CsCl-type TiRu | r²SCAN | conventional cell volume (Z = 1) 28.92 Å³
B1 SrO | SCAN | unit cell volume (Z = 4) 137.4 Å³ | volume per atom 17.17 Å³
hexagonal Nb4ZnAlC2 (space group P-6m2, #187) | PET-OMat-S (machine-learned potential) | unit cell volume 118.7 Å³ | number of atoms in the cell 8
rhombohedral Zr2BP (space group R-3m, #166) | r²SCAN | conventional cell volume (hexagonal axes) 198.7 Å³ | number of formula units Z 3 | volume per atom 16.56 Å³